DFT results

- TlAgGa2Cl8 [R-3]: r2SCAN+rVV10 in-plane electron effective mass m*ab 0.55 m_0, electron m* (∥ c) 27 m_0
- Fe6O7F5 [P1]: r2SCAN+U 300 K effective density of valence-band states NV 2.7e+20 per cm³, spacing between the uppermost valence band and the next one of like spin 0.08 eV, depth of the opposite-spin valence-band top below the VBM 0.10 eV